Computed values

orthorhombic ordered Sn0.75Ge0.25O2 (space group Immm, orthorhombic) was studied in derived from a search for surface states (r2SCAN) (remark: may differ on a face or cut of like energy), where its semilocal E_g(surface)/E_g(bulk) equals 80 %.